dicobalt boride (I4/mcm), dilute C_{B} by r²SCAN (remark: with a chemical potential of -0.57 eV for the replaced atom) → solution enthalpy referenced to the pure solute element 1.59 eV
Sc6Ir5Al (Immm) by r²SCAN → interband contribution to ε2 at 3 eV 8.1, interband contribution to ε2 at 5 eV 16
TlEu(CO3)2 (C2/c) by r²SCAN shifted to the HSE06 gap → calculated absorption onset relative to the band gap 0.08 eV, threshold energy for direct absorption of 10 per micrometer 2.27 eV, optical absorption coefficient for vertical transitions at a wavelength of 589 nm 0.00 per μm, maximum theoretical PV efficiency for a 0.5-micrometer-thick absorber (direct absorption only) 17.0 %
V12GaSn3 (Pmmm) by r²SCAN → average volume per atom 15 Å³ per atom
Mn2Te3O8 (C2/c) by r²SCAN+U → hull distance 0.0 meV per atom, crystallographic density Dx 4.99 g cm⁻³, DFT+SOC formation energy -1.493 eV per atom
Ir7Sn (Fm-3m) by r²SCAN → formation energy from the elements 0.0 eV per atom
ordered AlSe0.25S0.75 (P1), keeping the Ga4SeS3 lattice by rev-vdW-DF2 (remark: doubtful) → CBM effective mass 0.44 mₑ
ScHfAu4 (P4/mmm) by r²SCAN → bulk modulus 153 GPa
AlI3Cl4 (Pmn21) by r²SCAN+rVV10 → average volume per atom 35 Å³ per atom
Ca2Ni3SnGe (Pmma) by r²SCAN → interband contribution to ε2 at 0.5 eV 51, interband contribution to ε2 at 0.75 eV 31, interband contribution to ε2 at 1 eV 26, interband contribution to ε2 at 1.25 eV 34, interband contribution to ε2 at 1.5 eV 23, interband contribution to ε2 at 2 eV 14
Y6InSi2 (Immm) by r²SCAN → average volume per atom 27 Å³ per atom
ordered Zr0.5Ti0.5O2 (P1) by r²SCAN → density of states effective mass for electrons 9.7 mₑ, NC (300 K) 7.5e+20 cm⁻³, energy of the next conduction band above the lowest one 0.04 eV, mh 3.6 mₑ, hole density-of-states effective mass 3.7 mₑ, NV (300 K) 1.8e+20 cm⁻³
CaIn2As2O7 (R32), Bi_{As}, sublattice concentration 1/6 by HSE (remark: doubtful: it includes the strain energy of another functional's geometry) → substitution energy E_sub 0.7 eV
NaCaBiCl6 (P-31c) by r²SCAN+rVV10 → CBM effective mass 2.50 mₑ
MoGe (Cmcm), keeping the MoSi lattice by r²SCAN → calculated energy gap 0.0 eV
MgSn2O3 (Pnma) by r²SCAN → linear strain along a (%) per 1% increase in volume 0.67, percentage b-axis strain at 1% volumetric strain -0.01, percent change in lattice parameter c per 1% change in volume 0.34